Computed values

Crystal & Method & Remark & Work of interfacial separation [J m⁻²] \\
\hline
P-3m1 CaZn₂As₂ (0001) with an I4/mmm Pa (110) overlayer & r2SCAN+rVV10 & this method failed a lab check: work of separation & 1.86 \\